{"compound": "Ba2LaInS5", "space_group": "Cmc21", "method": "r2SCAN and r2SCAN+rVV10", "ε_inf": 5.44, "ionic dielectric constant ε_ion": 8.85, "real part of the refractive index": 2.33, "n_max − n_min": 0.074, "normal-incidence reflectance below the band gap": 0.160, "electronic polarizability [Å³ per formula unit]": 35.3}
{"compound": "Ag2TiF6", "space_group": "P-31m", "method": "HSE06", "ε_inf": 2.73, "real part of the refractive index": 1.65, "n_max − n_min": 0.003, "normal-incidence reflectance below the band gap": 0.061, "electronic polarizability [Å³ per formula unit]": 11.4}
{"compound": "Ba2Mg2As3", "space_group": "C2/m", "method": "r2SCAN and r2SCAN+rVV10", "ε_inf": 8.78, "ionic dielectric constant ε_ion": 7.52, "real part of the refractive index": 2.96, "n_max − n_min": 0.100, "normal-incidence reflectance below the band gap": 0.245, "electronic polarizability [Å³ per formula unit]": 34.2}
{"compound": "YScO2S", "space_group": "P4mm", "method": "r²SCAN", "ε_inf": 4.56, "ionic dielectric constant ε_ion": 8.68, "real part of the refractive index": 2.13, "n_max − n_min": 0.018, "normal-incidence reflectance below the band gap": 0.131, "electronic polarizability [Å³ per formula unit]": 11.0}
{"compound": "Y6FeSi2S14", "space_group": "P3", "method": "r2SCAN and HSE06", "ε_inf": 6.35, "ionic dielectric constant ε_ion": 9.70, "real part of the refractive index": 2.52, "n_max − n_min": 0.002, "normal-incidence reflectance below the band gap": 0.186, "electronic polarizability [Å³ per formula unit]": 72.8}
{"compound": "CoGeTeO6", "space_group": "P-31c", "method": "HSE06", "ε_inf": 3.81, "real part of the refractive index": 1.95, "n_max − n_min": 0.144, "normal-incidence reflectance below the band gap": 0.104, "electronic polarizability [Å³ per formula unit]": 11.2}
{"compound": "RbMgAsO4·6H2O", "space_group": "Pmn21", "method": "r2SCAN and r2SCAN+rVV10", "remark": "has imaginary modes", "ε_inf": 2.33, "real part of the refractive index": 1.53, "n_max − n_min": 0.001, "normal-incidence reflectance below the band gap": 0.043, "electronic polarizability [Å³ per formula unit]": 17.7, "highest polar LO phonon frequency [cm-1]": 3559}
{"compound": "CaMn(PO4)2", "space_group": "P-3", "method": "r2SCAN+U and HSE06", "remark": "has imaginary modes", "ε_inf": 3.78, "real part of the refractive index": 1.94, "n_max − n_min": 0.040, "normal-incidence reflectance below the band gap": 0.103, "electronic polarizability [Å³ per formula unit]": 15.4, "highest polar LO phonon frequency [cm-1]": 1189}
{"compound": "La2Bi2Ti3O12", "space_group": "Fmm2", "method": "r²SCAN", "ε_inf": 5.73, "ionic dielectric constant ε_ion": 106, "real part of the refractive index": 2.39, "n_max − n_min": 0.057, "normal-incidence reflectance below the band gap": 0.169, "electronic polarizability [Å³ per formula unit]": 35.7}
{"compound": "CuZrF6", "space_group": "P-1", "method": "r2SCAN and HSE06", "ε_inf": 2.22, "ionic dielectric constant ε_ion": 4.80, "real part of the refractive index": 1.49, "n_max − n_min": 0.028, "normal-incidence reflectance below the band gap": 0.039, "electronic polarizability [Å³ per formula unit]": 7.89}
{"compound": "KBa4Bi3O", "space_group": "I4/mcm", "method": "HSE06", "ε_inf": 7.58, "real part of the refractive index": 2.75, "n_max − n_min": 0.035, "normal-incidence reflectance below the band gap": 0.218, "electronic polarizability [Å³ per formula unit]": 55.3}
{"compound": "Sr4SeS3", "space_group": "C2/m", "method": "HSE06", "ε_inf": 4.33, "real part of the refractive index": 2.08, "n_max − n_min": 0.001, "normal-incidence reflectance below the band gap": 0.123, "electronic polarizability [Å³ per formula unit]": 28.1}
{"compound": "Mg6Bi2AsN", "space_group": "Fm-3m", "method": "HSE06", "ε_inf": 15.8, "real part of the refractive index": 3.97, "n_max − n_min": 0.000, "normal-incidence reflectance below the band gap": 0.357, "electronic polarizability [Å³ per formula unit]": 40.8}
{"compound": "K2CoCl4", "space_group": "P21/c", "method": "HSE06", "ε_inf": 2.54, "real part of the refractive index": 1.59, "n_max − n_min": 0.006, "normal-incidence reflectance below the band gap": 0.052, "electronic polarizability [Å³ per formula unit]": 15.5}
{"compound": "Bi2FeTa3O12", "space_group": "Pc", "method": "HSE06, on the structure from r2SCAN+U", "ε_inf": 5.37}
{"compound": "half-Heusler TaCoSn", "space_group": "F-43m", "method": "r²SCAN", "ε_inf": 19.4, "ionic dielectric constant ε_ion": 10.1, "real part of the refractive index": 4.40, "n_max − n_min": 0.000, "normal-incidence reflectance below the band gap": 0.397, "electronic polarizability [Å³ per formula unit]": 10.6}
{"compound": "BaFe4O7", "space_group": "P63/m", "method": "r2SCAN+U and HSE06", "ε_inf": 4.64, "ionic dielectric constant ε_ion": 9.88, "real part of the refractive index": 2.15, "n_max − n_min": 0.032, "normal-incidence reflectance below the band gap": 0.134, "electronic polarizability [Å³ per formula unit]": 20.9}
{"compound": "Dy2Se3", "space_group": "Pnma", "method": "HSE06", "ε_inf": 8.07, "real part of the refractive index": 2.84, "n_max − n_min": 0.102, "normal-incidence reflectance below the band gap": 0.230, "electronic polarizability [Å³ per formula unit]": 20.5}
{"compound": "CHF2KO4S2", "space_group": "P21/c", "method": "HSE06", "ε_inf": 2.30, "real part of the refractive index": 1.52, "n_max − n_min": 0.128, "normal-incidence reflectance below the band gap": 0.042, "electronic polarizability [Å³ per formula unit]": 10.7}
{"compound": "Ag2CdSiS4", "space_group": "I-42m", "method": "HSE06", "ε_inf": 5.44, "real part of the refractive index": 2.33, "n_max − n_min": 0.025, "normal-incidence reflectance below the band gap": 0.160, "electronic polarizability [Å³ per formula unit]": 25.4}
{"compound": "La3AlO6", "space_group": "Cmc21", "method": "r²SCAN", "ε_inf": 3.90}
{"compound": "CaBiCuS3", "space_group": "P21/m", "method": "r²SCAN", "ε_inf": 7.94, "ionic dielectric constant ε_ion": 25.0, "real part of the refractive index": 2.82, "n_max − n_min": 0.393, "normal-incidence reflectance below the band gap": 0.227, "electronic polarizability [Å³ per formula unit]": 22.3}
{"compound": "Ca2ZrF8", "space_group": "I-42m", "method": "r²SCAN", "remark": "has imaginary modes", "ε_inf": 2.28, "ionic dielectric constant ε_ion": 10.0, "real part of the refractive index": 1.51, "n_max − n_min": 0.011, "normal-incidence reflectance below the band gap": 0.041, "electronic polarizability [Å³ per formula unit]": 10.8}
{"compound": "Ca7NbSi4O17F", "space_group": "Pc", "method": "HSE06", "ε_inf": 2.87, "real part of the refractive index": 1.69, "n_max − n_min": 0.017, "normal-incidence reflectance below the band gap": 0.066, "electronic polarizability [Å³ per formula unit]": 36.0}